First-principles data

Sc3Se4 (R-3m) / r2SCAN+rVV10 / Sc 3d PDOS per atom integrated over occupied states: 1.8 / Se 4p PDOS per atom integrated over occupied states: 4.7 / DOS-weighted average of E − E_F over occupied Se 4p states: -4.02 eV
K4O5W (I4, no. 79), +1% biaxial strain in the (110) plane / HSE06+BSE / E_b (lowest direct exciton): 1.786 eV / energy of the lowest optically active exciton: 3.580 eV / n at 589 nm including e–h interaction: 1.828